formula  symmetry  method  result
HfSSe  P3m1  PET-OMat-S+D3(BJ) (machine-learned potential)  cell volume V 205.7 Å³; number of atoms in the cell 9; volume per atom 22.86 Å³
HfZrCrN3  P3m1  PET-OMat-S (machine-learned potential)  cell volume V (6 atoms) 64.79 Å³
Sr2HfTiO6  Fm-3m  PBE  cell volume V 526.7 Å³; number of atoms in the cell 40
NiMnOF2  P-1  r2SCAN+U  cell volume V 117.0 Å³; number of formula units Z 2
Ta2WFe  P4/mmm  PBEsol  cell volume V (4 atoms) 61.21 Å³
GeBi2Se2Te2  Imm2  r2SCAN  cell volume V (14 atoms) 445.9 Å³
wurtzite InN  -  PBE  cell volume V (4 atoms) 63.87 Å³; volume per atom 15.97 Å³
Y2Pd6Si  R-3m  r2SCAN  cell volume V (hexagonal axes) 472.7 Å³; number of formula units Z 3